DFT results

| compound | space group | theory | result |
|---|---|---|---|
| ordered InAs0.8Sb0.2 | Cm | GGA-PBEsol | unit-cell volume 584.3 Å³; number of atoms in the cell 20; volume per atom 29.22 Å³ |
| ordered Hf0.5Ti0.5NCl | P21/m | PBE+D3(BJ) | cell volume 214.7 Å³; number of atoms in the cell 12; volume per atom 17.89 Å³ |
| Ta3Pd2Si3 | Cmcm | GGA-PBE | volume of the conventional unit cell (Z = 4) 495.0 Å³ |
| GeO5W | Pmma | MACE-MPA-0 (machine-learned potential) | unit cell volume 159.0 Å³; number of atoms in the cell 14 |
| PtSe2 | P21/c | rev-vdW-DF2 | conventional cell volume 132.8 Å³; number of formula units Z 2 |
| Au7Cu | C2/m | GGA-PBEsol | unit cell volume 266.8 Å³; number of formula units Z 2 |
| hexagonal close-packed Zn | - | GGA-PBEsol | unit cell volume (2 atoms) 28.35 Å³; volume per atom 14.18 Å³ |
| Cd8SeS3Te4 | P3m1 | Stillinger-Weber (force field) | volume of the conventional unit cell 472.5 Å³; number of formula units Z 1 |